First-principles data

HfNi5 (F-43m) by r2SCAN, quasi-harmonic to first order, at constant pressure, with the electrons' part, if any -> heat capacity at constant pressure at 300 K (r2SCAN) 144.6 J/(mol K)
Sc₅TiCu₆ (Immm) by DFT-r2SCAN -> energy above the convex hull 25 meV per atom, cohesive energy per atom 4.24 eV per atom, DOS at EF 0.66 per eV per atom, γ_bare 18.6 mJ/(mol K²), density 5.49 g/cm^3
SrCo₂Si (R-3m) by DFT-r2SCAN -> energy above the convex hull 32 meV per atom, cohesive energy per atom 4.26 eV per atom, DOS at EF 0.26 per eV per atom, γ_bare 2.44 mJ/(mol K²), density 5.00 g/cm^3
Ni5GeTe2 (I4/mmm) by r2SCAN+rVV10 -> energy above the convex hull 0.0 meV per atom, cohesive energy per atom 4.46 eV per atom, DOS at EF 0.49 per eV per atom, γ_bare 9.20 mJ/(mol K²), density 8.10 g/cm^3, spin-orbit-corrected formation energy per atom -0.251 eV per atom
Y₆Mg₃Zn (P2₁/m) by DFT-r2SCAN -> energy above the convex hull 54 meV per atom, cohesive energy per atom 3.23 eV per atom, DOS at EF 0.94 per eV per atom, γ_bare 22.3 mJ/(mol K²), density 4.01 g/cm^3
cubic perovskite SrNbO₃ (Pm-3m) by DFT-r2SCAN -> energy above the convex hull 4 meV per atom, cohesive energy per atom 6.44 eV per atom, DOS at EF 0.24 per eV per atom, γ_bare 2.80 mJ/(mol K²), density 5.76 g/cm^3
TlZnF6 (R-3) by DFT-r2SCAN -> energy above the convex hull 79 meV per atom, cohesive energy per atom 3.01 eV per atom, DOS at EF 0.35 per eV per atom, γ_bare 6.56 mJ/(mol K²), density 5.79 g/cm^3, spin-orbit-corrected formation energy per atom -1.887 eV per atom
Mg₁₄ZnSb (Amm2) by DFT-r2SCAN -> energy above the convex hull 75 meV per atom, cohesive energy per atom 1.77 eV per atom, DOS at EF 0.36 per eV per atom, γ_bare 13.4 mJ/(mol K²), density 2.48 g/cm^3, spin-orbit-corrected formation energy per atom -0.021 eV per atom
Sr2Cu3O5 (Cmmm), -1% biaxial strain in the (010) plane by PBEsol+DMFT -> electronic heat capacity coefficient 10.01 mJ/(mol K²)
HfCuSiAs (P4/nmm) by DFT-r2SCAN -> constant-volume heat capacity at 50 K 24.0 J/(mol K), constant-volume heat capacity at 100 K 57.6 J/(mol K), constant-volume heat capacity at 200 K 84.4 J/(mol K), constant-volume heat capacity at 298 K 92.4 J/(mol K), constant-volume heat capacity at 600 K 98.0 J/(mol K), constant-volume heat capacity at 1000 K 99.2 J/(mol K)
InAl₃Sb₄ (P-4m2) by PET-OMAD-S (machine-learned potential) -> frequency of the lowest Γ-point optical mode (negative values denote imaginary frequencies) 44.18 cm^-1, average linear thermal expansion coefficient at 300 K 2.695 ×10⁻⁶ K⁻¹, Grüneisen coefficient at a temperature of 300 K 0.309, Cp at 300 K 185.36 J/(mol K), S_298.15 286.40 J/(mol K)
LaNiRh₂ (R-3m) by DFT-r2SCAN -> energy above the convex hull 35 meV per atom, cohesive energy per atom 5.38 eV per atom, DOS at EF 0.64 per eV per atom, γ_bare 6.00 mJ/(mol K²), density 9.82 g/cm^3
La₄SnSbN (Cmcm) by r2SCAN+rVV10 -> energy above the convex hull 68 meV per atom, cohesive energy per atom 5.21 eV per atom, DOS at EF 0.47 per eV per atom, γ_bare 7.70 mJ/(mol K²), density 6.48 g/cm^3, spin-orbit-corrected formation energy per atom -1.215 eV per atom
Ir₄Co₃Ru₂ (Imm2) by PBEsol+DMFT -> electronic heat capacity coefficient 29.313 mJ/(mol K²)
La₃Ni₇Zn₂ (R-3m) by DFT-r2SCAN -> energy above the convex hull 22 meV per atom, cohesive energy per atom 4.25 eV per atom, DOS at EF 0.58 per eV per atom, γ_bare 16.4 mJ/(mol K²), density 8.42 g/cm^3
PtRhCuAl (P42/mmc) by PBEsol+DMFT -> electronic heat capacity coefficient 3.952 mJ/(mol K²)